Computed values

- NaRbSeO4 (space group I-4): HSE06 unit cell volume (Z = 2) 310.3 Å³
- Sc4HfTiO10 (space group Amm2): PBEsol unit cell volume (32 atoms) 410.4 Å³
- InHF2 (space group P4/mmm): PBE unit cell volume 67.60 Å³, number of formula units Z 1
- Mo3NbS8 (space group P-6m2): PBE+D3(BJ) unit cell volume (12 atoms) 210.7 Å³
- δ-titanium(II) hydride (space group Fm-3m): r2SCAN unit cell volume 85.56 Å³, number of atoms in the cell 12
- titanium orthosilicate (space group P2/c): SevenNet-l3i5 (machine-learned potential) unit cell volume (Z = 2) 121.5 Å³
- MnRh (space group Pm-3m): PBEsol unit cell volume (Z = 1) 26.90 Å³
- beta-nickel monoaluminide: PBEsol unit cell volume (2 atoms) 23.45 Å³
- RuIr2Cu (space group P4/mmm): r2SCAN+rVV10 unit cell volume (4 atoms) 53.63 Å³, volume per atom 13.41 Å³
- grossite monocalcium dialuminate: BLYP unit cell volume 624.0 Å³, number of atoms in the cell 48
- SrHgSn (space group P63mc): r2SCAN unit cell volume (Z = 2) 175.7 Å³
- YPd2Al3 (space group P6/mmm): PET-OMAD-S (machine-learned potential) unit cell volume (6 atoms) 103.1 Å³
- Ca4AsSe2Cl (space group I4/mmm): PBEsol unit cell volume (16 atoms) 402.6 Å³
- Ta2Mn3Si (space group P63/mmc): r2SCAN unit cell volume (12 atoms) 161.8 Å³
- CsRbMg2P2 (space group P4mm): r2SCAN unit cell volume 168.4 Å³, number of formula units Z 1
- vanadium metal (space group Fd-3m): HSE06 unit cell volume 319.2 Å³, number of atoms in the cell 24